Computed values

Crystal & Space group & Functional & Result \\
\hline
Fe$_{4}$Co$_{3}$ & R3m & r2SCAN meta-GGA & Fe 3d electron count per atom (filled states) 6.7; centroid of the occupied Fe 3d PDOS (E$_{F}$ = 0) -2.85 eV; Co 3d electron count per atom (filled states) 7.7; centroid of the occupied Co 3d PDOS (E$_{F}$ = 0) -2.99 eV \\
Dy$_{2}$OsB$_{6}$ & Pbam & r2SCAN meta-GGA & Dy 5d electron count per atom (filled states) 2.1; centroid of the occupied Dy 5d PDOS (E$_{F}$ = 0) -4.22 eV; Os 5d electron count per atom (filled states) 6.7; centroid of the occupied Os 5d PDOS (E$_{F}$ = 0) -3.63 eV; B 2p electron count per atom (filled states) 2.5; centroid of the occupied B 2p PDOS (E$_{F}$ = 0) -4.58 eV \\
Sr$_{2}$MgPt$_{3}$Ga$_{4}$ & P$\bar{4}$m2 & r2SCAN meta-GGA & Pt 5d electron count per atom (filled states) 9.1; centroid of the occupied Pt 5d PDOS (E$_{F}$ = 0) -3.41 eV; Ga 4s electron count per atom (filled states) 1.4; centroid of the occupied Ga 4s PDOS (E$_{F}$ = 0) -6.49 eV; Ga 4p electron count per atom (filled states) 2.4; centroid of the occupied Ga 4p PDOS (E$_{F}$ = 0) -2.83 eV \\
La2RhSn4 & Amm2 & r2SCAN meta-GGA & La 5d electron count per atom (filled states) 2.2; centroid of the occupied La 5d PDOS (E$_{F}$ = 0) -2.03 eV; La 4f electron count per atom (filled states) 0.1; centroid of the occupied La 4f PDOS (E$_{F}$ = 0) -1.34 eV; Rh 4d electron count per atom (filled states) 8.5; centroid of the occupied Rh 4d PDOS (E$_{F}$ = 0) -2.50 eV \\
NaSmCoWO$_{6}$ & P2$_{1}$ & r²SCAN+U & O 2p electron count per atom (filled states) 5.0; mean energy of the filled oxygen 2p states measured from the valence band edge -3.02 eV \\
ordered Li$_{2}$Ge$_{0.5}$Si$_{0.5}$O$_{3}$ & C2 & r2SCAN meta-GGA & Ge 4s electron count per atom (filled states) 0.6; mean energy of the filled germanium 4s states measured from the valence band edge -7.17 eV; Ge 4p electron count per atom (filled states) 1.0; mean energy of the filled germanium 4p states measured from the valence band edge -4.30 eV; Si 3p electron count per atom (filled states) 0.9; mean energy of the filled silicon 3p states measured from the valence band edge -4.35 eV \\
Cs$_{3}$Mn$_{2}$Br$_{8}$ & R$\bar{3}$m & r²SCAN+U+rVV10 & Cs 5p electron count per atom (filled states) 6.0; centroid of the occupied Cs 5p PDOS (E$_{F}$ = 0) -6.98 eV; Mn 3d electron count per atom (filled states) 5.2; centroid of the occupied Mn 3d PDOS (E$_{F}$ = 0) -3.18 eV; Br 4p electron count per atom (filled states) 5.6; centroid of the occupied Br 4p PDOS (E$_{F}$ = 0) -1.63 eV \\
Ba$_{2}$Pd$_{6}$AlP & R$\bar{3}$m & r2SCAN meta-GGA & Ba 5p electron count per atom (filled states) 6.0; centroid of the occupied Ba 5p PDOS (E$_{F}$ = 0) -13.38 eV; Pd 4d electron count per atom (filled states) 9.5; centroid of the occupied Pd 4d PDOS (E$_{F}$ = 0) -2.59 eV; Al 3p electron count per atom (filled states) 2.2; centroid of the occupied Al 3p PDOS (E$_{F}$ = 0) -2.39 eV \\
SrNiBN & P4/nmm & r2SCAN meta-GGA & Ni 3d electron count per atom (filled states) 8.9; centroid of the occupied Ni 3d PDOS (E$_{F}$ = 0) -2.26 eV; B 2p electron count per atom (filled states) 2.2; centroid of the occupied B 2p PDOS (E$_{F}$ = 0) -4.83 eV; N 2p electron count per atom (filled states) 4.4; centroid of the occupied N 2p PDOS (E$_{F}$ = 0) -4.01 eV \\
MnPd$_{3}$Al$_{2}$ & P4/mmm & r2SCAN meta-GGA & Mn 3d electron count per atom (filled states) 5.4; centroid of the occupied Mn 3d PDOS (E$_{F}$ = 0) -3.69 eV; Pd 4d electron count per atom (filled states) 9.4; centroid of the occupied Pd 4d PDOS (E$_{F}$ = 0) -3.98 eV; Al 3p electron count per atom (filled states) 2.2; centroid of the occupied Al 3p PDOS (E$_{F}$ = 0) -4.28 eV \\
Ba$_{2}$TcO$_{4}$ & I4/mmm & r2SCAN meta-GGA & Ba 5p electron count per atom (filled states) 5.9; mean energy of the filled barium 5p states measured from the valence band edge -11.99 eV; Tc 4d electron count per atom (filled states) 4.8; mean energy of the filled technetium 4d states measured from the valence band edge -3.42 eV; O 2p electron count per atom (filled states) 5.1; mean energy of the filled oxygen 2p states measured from the valence band edge -3.30 eV \\
IrAsSe & P2$_{1}$3 & r2SCAN meta-GGA & Se 4p electron count per atom (filled states) 4.2; mean energy of the filled selenium 4p states measured from the valence band edge -3.92 eV \\